First-principles data

rutile (TiO2)
functional: PBE
average electronic part of the relative permittivity: 7.924
orientationally averaged refractive index in the long-wavelength limit: 2.815
experiment: electronic permittivity 7.3 (rutile, square of refractive index), refractive index 2.616 (rutile, at 589 nm, lower of two principal indices)

SiP (#194)
functional: r2SCAN+rVV10
bulk elastic modulus: 42 GPa